First-principles data

Crystal & Space group & Theory & Remark & Net moment [μB/formula unit] \\
\hline
TmMg3TlPb3 & P63/mmc & r²SCAN & 4f moments left out & 0.00 \\
CoNi2In4 & R-3m & r²SCAN & another spin order may be lower & 2.10 \\
FeCu & P4/mmm & LDA (VWN) & - & 2.45 \\
Ba$_2$SrRuO$_6$ & R$\bar{3}$ & HISS & not the ground state & 2.0 \\